DFT results

NiAuIn₂ (space group P3̄m1, trigonal), (112̄0)-oriented surface, 4.2 Å thick film by GGA-PBEsol => theoretical band gap 0.00 eV
titanium monoxide (201̄)/zinc telluride (110) interface by r2SCAN+rVV10 => closest atomic contact across the interface 2.75 angstrom, interface dipole Δ -1.02 eV